{"compound": "CoPt2Cu", "space_group": "P4/mmm, tetragonal", "method": "LDA", "remark": "other calculations of this phase find no net moment", "net magnetic moment [μB per formula unit]": 2.48}